{"formula": "MnFe₂F₈", "sg": "I4̄2m", "xc": "CHGNet 0.3.0 (machine-learned potential)", "remark": "not the ground state", "volume of the unit cell (Z = 2) [Å³]": 262.3}
{"formula": "BaPdMnGa", "sg": "Cm", "xc": "PBEsol", "volume of the unit cell (Z = 2) [Å³]": 188.1}
{"formula": "MoPt3", "sg": "Pm-3m", "xc": "PET-OMat-S (machine-learned potential)", "volume of the unit cell [Å³]": 62.37, "number of atoms in the cell": 4, "volume per atom [Å³]": 15.59}
{"formula": "CrIr₂Pd", "sg": "R3̄m", "xc": "PBEsol", "volume of the unit cell (hexagonal axes, 12 atoms) [Å³]": 162.3, "volume per atom [Å³]": 13.52}